Computed values

1. melt-quenched amorphous Al0.73Y0.21Si0.06O0.91N0.41: r²SCAN+rVV10 (remark: a learned potential made the glass) mass density 3.607 g/cm^3, modulus of elasticity in tension 146.763 GPa, avg. CN of cations 4.612, mean nearest-neighbour bond distance 1.964 Å, formation energy -2.700 eV per atom
2. intermetallic Sr3Zn [#123]: r²SCAN modulus of rigidity 11.6 GPa, modulus of elasticity in tension 28.4 GPa, ν 0.23, ρ 3.25 g/cm^3, B 17.3 GPa, universal anisotropic index 0.31
3. Al(NH3)3Cl3 [P-1]: r²SCAN+rVV10 atomic volume 10.7 Å³/atom
4. C11H10O3N2S [Cm]: r²SCAN+rVV10 shifted to the HSE06 gap long-wavelength index of refraction 1.73, electronic dielectric constant 2.98, refractive index at a wavelength of 589 nm 1.76, static electronic birefringence 0.064, birefringence (λ = 589 nm) 0.072, reciprocal dispersive power 37